DFT results

According to r2SCAN, tetragonal Mg-Rh-In compound MgRhIn (space group P4₂/mmc) has a density of states at the Fermi level of 0.31 per eV per atom.

At the r2SCAN level, monoclinic Cu-Ga-Al compound Cu₈Ga₂Al (space group C2/m) shows a density of states at the Fermi level of 0.27 per eV per atom.

At the r2SCAN level, monoclinic Zn-Ga-Al compound Zn₂Ga₁₂Al₅ (space group C2/m) shows a density of states at the Fermi level of 0.34 per eV per atom.

According to r2SCAN, orthorhombic Ti-Mo compound TiMo (space group Amm2) has a density of states at the Fermi level of 0.95 per eV per atom.

According to r2SCAN, SrPdCu2Ga (space group Imm2) has a density of states at the Fermi level of 0.51 per eV per atom.

According to r2SCAN, tetragonal Sc-Zn-Sn compound Sc₂ZnSn (space group P4/mmm) has a density of states at the Fermi level of 0.57 per eV per atom.

According to r2SCAN, hexagonal Sc₃RuAl₃Ge₂ (scandium ruthenium aluminum germanide) (space group P-62m) has a density of states at the Fermi level of 0.23 per eV per atom.

At the r2SCAN level, hexagonal ScNbSnC (scandium niobium tin carbide) (space group P-6m2) shows a density of states at the Fermi level of 0.47 per eV per atom.

At the r2SCAN+rVV10 level, monoclinic Sr-Zn-Bi compound Sr₃ZnBi (space group C2/m) shows a density of states at the Fermi level of 0.30 per eV per atom.

According to r2SCAN+rVV10, monoclinic Sr₆Bi₂PSe (space group P2₁/c) has a density of states at the Fermi level of 0.27 per eV per atom.

According to r2SCAN, monoclinic Ag-Au compound Ag₄Au₃ (space group C2/m) has a density of states at the Fermi level of 0.24 per eV per atom.

At the r2SCAN level, orthorhombic Ca-Y-Pt compound CaYPt₂ (space group Amm2) shows a density of states at the Fermi level of 0.42 per eV per atom.

According to r2SCAN, Y2CrAgC (space group P4/mmm) has a density of states at the Fermi level of 0.36 per eV per atom.

At the r2SCAN+rVV10 level, monoclinic FeNb₃Se₈S₂ (space group Pm) shows a density of states at the Fermi level of 0.30 per eV per atom.

According to r2SCAN, tetragonal Y-Rh-Ir-Cu compound Y₄Rh₂IrCu (space group P4/mmm) has a density of states at the Fermi level of 0.52 per eV per atom.

At the r2SCAN+rVV10 level, BaInTe2 (space group P21/c) shows a density of states at the Fermi level of 0.11 per eV per atom.